Calculated properties

V2TiO4 [Fd-3m] / r²SCAN+U / modulus of rigidity (G) 67.7 GPa / Young modulus 181 GPa / negative ratio of transverse to axial strain 0.33 / density ρ 4.59 g/cm³ / bulk modulus B 181 GPa / A^U 0.01
infinite-layer CuSrO2 [P4/mmm] / GGA-PBEsol / atomic volume 12.9 Å3/atom